Computed values

Formula; Space group; Case; Theory; Remark; Result
tetragonal TaSiAs; P4/nmm; dilute limit of Nb doping; DFT (r2SCAN); it replaces Ta; "heat of solution ΔH_sol at the solubility limit 0.00 eV; solute misfit volume 0.2 Å³ per solute atom"
Heusler Co2FeGe; Fm-3m; dilute In solute; DFT (r2SCAN); it replaces Ge; "heat of solution ΔH_sol at the solubility limit 0.51 eV; solute misfit volume 5.4 Å³ per solute atom"
hexagonal Ti3SiC2; P63/mmc; dilute O incorporated on the C sublattice (OC); DFT (r2SCAN); -; "heat of solution ΔH_sol at the solubility limit 0.61 eV; solute misfit volume -3.1 Å³ per solute atom"
hexagonal PrPdZn; P-62m; dilute limit of Cr doping; DFT (r2SCAN); "it replaces Zn; 4f moments left out"; "heat of solution ΔH_sol at the solubility limit 0.66 eV; solute misfit volume 3.2 Å³ per solute atom; impurity moment μ_imp 3.8 Bohr magnetons"
rutile RuO2; -; dilute limit of Ga doping; DFT (r2SCAN); it replaces Ru; "heat of solution ΔH_sol at the solubility limit 0.67 eV; solute misfit volume -1.0 Å³ per solute atom"
Y5In2Bi2; Cmce; dilute Ni solute; r2SCAN+rVV10; it replaces In; "heat of solution ΔH_sol at the solubility limit 0.37 eV; solute misfit volume -13.1 Å³ per solute atom"
CsCl-type ScAl; -; dilute limit of Co doping; DFT (r2SCAN); it replaces Al; "heat of solution ΔH_sol at the solubility limit -0.03 eV; solute misfit volume -4.5 Å³ per solute atom; impurity moment μ_imp 1.8 Bohr magnetons"
D024 TiPd3; P63/mmc; dilute limit of Si doping; DFT (r2SCAN); it replaces Ti; "heat of solution ΔH_sol at the solubility limit 0.91 eV; solute misfit volume -2.4 Å³ per solute atom"